## CuBS2 (P21), (10-1) surface, ending in Cu over S
DFT (r2SCAN) results
mean of the two principal surface stresses (tension positive): -0.7 N/m